Simulation summary

Y2MgSe4 (Fd-3m), electrons
functional: r2SCAN+SOC
thermoelectric power (TEP) at 900 K with doping of 1e+18 per cubic centimetre: -526 μV K⁻¹
thermoelectric power (TEP) at 900 K with doping of 1e+19 per cubic centimetre: -331 μV K⁻¹
thermoelectric power (TEP) at 900 K with doping of 1e+20 per cubic centimetre: -156 μV K⁻¹

trirutile-type Al<sub>2</sub>TeO<sub>6</sub>, electron transport
functional: r2SCAN+SOC
thermoelectric power (TEP) at 900 K with doping of 1e+18 per cubic centimetre: -540 μV K⁻¹
thermoelectric power (TEP) at 900 K with doping of 1e+19 per cubic centimetre: -344 μV K⁻¹
thermoelectric power (TEP) at 900 K with doping of 1e+20 per cubic centimetre: -163 μV K⁻¹
thermoelectric power (TEP) at 900 K with doping of 1e+21 per cubic centimetre: -63 μV K⁻¹